When interstitial Ru (Ru(i)) in amorphous hafnium-silicon-oxygen (16.7 at.% Hf, 16.7 at.% Si and 66.7 at.% O) (site-to-site average) is calculated with HSE06 (remark: this method failed its lab check; a learned potential made the glass), the effective U for charge state +2 is 1.38 eV and the effective U for charge state +1 is 0.69 eV.